Ca4O3 (#164) by r2SCAN meta-GGA => net magnetization 0.0 Bohr magnetons per atom
Sr2PdAl7 (#115) by r2SCAN meta-GGA => formation energy -0.4 eV per atom
mixed-valence perovskite CsAuCl3 by r2SCAN+D3 => formation energy -1.3 eV per atom
Sc3AgGa12 (P4/mmm) by r2SCAN meta-GGA => average Bader charge of Sc 1.41 e, average Bader charge of Ag -0.20 e, average Bader charge of Ga -0.34 e